[DFT (r2SCAN)] CuF6Hf (Fm-3m, #225): cohesive energy with spin-orbit coupling = 5.08 eV/atom
[r²SCAN+rVV10] osmium tetracarbonyl dichloride (C2/c, #15): cohesive energy with spin-orbit coupling = 5.65 eV/atom
[DFT (r2SCAN)] LiNbO3-type lithium tantalate: cohesive energy with spin-orbit coupling = 6.47 eV/atom
[r²SCAN+rVV10] C12H9N5PtS2 (P-1, #2): cohesive energy with spin-orbit coupling = 5.10 eV/atom